Calculated properties

tetragonal palladium monoxide was studied in r²SCAN, where its volume of the conventional unit cell (Z = 2) equals 50.14 Å³. Within HSE06, rhombohedral Sn4S7Te (space group R3m) is found to have a unit cell volume (hexagonal axes) of 895.6 Å³ and a number of formula units Z of 3. Within r²SCAN, Zn4Al2SbAsSe4 (space group C2) is found to have a conventional cell volume of 573.4 Å³ and a number of atoms in the cell of 24. orthorhombic NdTe3 (neodymium tritelluride) (space group Cmcm) was studied in BEEF-vdW, where its volume of the unit cell (16 atoms) equals 525.3 Å³ and its volume per atom equals 32.83 Å³.